DFT results

Task: estimate the PET-MAD-S 1.6 (machine-learned potential) result for Ga2SbSe4 [I4/m].
Answer: cell volume (14 atoms) 379.8 Å³

Task: estimate the LDA result for TiAuAl [P-6m2].
Answer: cell volume (Z = 1) 47.65 Å³ and volume per atom 15.88 Å³

Q: What does PBEsol give for InAlPSb [R3m]?
A: The cell volume (hexagonal axes) is 326.5 Å³ and the number of formula units Z is 3.

Q: What does MACE-MPA-0 (machine-learned potential) give for NaAgSe [P4/nmm]?
A: The cell volume (Z = 2) is 133.9 Å³.

Q: What does PBEsol give for Ba3SiS5 [I4/mcm]?
A: The cell volume is 929.2 Å³ and the number of formula units Z is 4.

Task: estimate the PET-OMat-S (machine-learned potential) result for BaSr2Mg [P4mm].
Answer: cell volume 194.4 Å³, number of formula units Z 1 and volume per atom 48.61 Å³

Task: estimate the r2SCAN result for Mn3Te4 [Fd-3m].
Answer: cell volume 1590 Å³ and number of atoms in the cell 56

Q: What does r2SCAN give for ordered ZnTe0.5S0.5 [Cm]?
A: The cell volume (24 atoms) is 568.8 Å³ and the volume per atom is 23.70 Å³.

Q: What does r2SCAN give for ZnMoN2 [P63/mmc]?
A: The cell volume is 78.32 Å³ and the number of atoms in the cell is 8.

Task: estimate the EAM (force field) result for Ta3Pt [Pm-3n].
Answer: cell volume 145.0 Å³ and number of atoms in the cell 8

Q: What does BEEF-vdW give for In5AlP3Sb3 [Amm2]?
A: The cell volume is 613.9 Å³, the number of formula units Z is 2 and the volume per atom is 25.58 Å³.

Q: What does r²SCAN+D4 give for (C4H6O4)(Br2) [P-1]?
A: The cell volume (Z = 1) is 199.8 Å³.

Q: What does r2SCAN give for Co2PdO4 [P-3m1]?
A: The cell volume is 71.12 Å³ and the number of formula units Z is 1.

Q: What does vdW-DF2 give for antiperovskite Sr3SnO?
A: The cell volume (5 atoms) is 144.8 Å³ and the volume per atom is 28.95 Å³.

Q: What does PBEsol give for AcCrO3 [Pm-3m]?
A: The cell volume (5 atoms) is 59.05 Å³.

Task: estimate the PBEsol result for ordered Ta2W0.5Mo0.5Ru [Amm2].
Answer: cell volume (16 atoms) 254.6 Å³

Task: estimate the PBE result for Mn3Pt8Ni12Si6 [Fm-3m].
Answer: cell volume (116 atoms) 1563 Å³

Q: What does HSE06 give for Ti2SiMoC4 [C2/m]?
A: The cell volume (Z = 2) is 153.4 Å³.

Task: estimate the HSE06 result for Ti2Al5 [C2/m].
Answer: cell volume 222.7 Å³, number of formula units Z 2 and volume per atom 15.91 Å³

Q: What does MACE-MPA-0 (machine-learned potential) give for ZrGe [Fm-3m]?
A: The cell volume is 163.5 Å³ and the number of formula units Z is 4.

Task: estimate the PET-OMat-S (machine-learned potential) result for ZnInAsSe [R3m].
Answer: cell volume (hexagonal axes) 322.8 Å³ and number of formula units Z 3

Task: estimate the rev-vdW-DF2 result for IrNiGeSi [Pm].
Answer: cell volume (Z = 2) 112.6 Å³

Task: estimate the optB88-vdW result for antiperovskite La3InN.
Answer: cell volume (5 atoms) 138.0 Å³

Q: What does PET-MAD-S 1.6 (machine-learned potential) give for Pb2GeSn [R-3m]?
A: The cell volume (hexagonal axes) is 846.1 Å³ and the number of formula units Z is 6.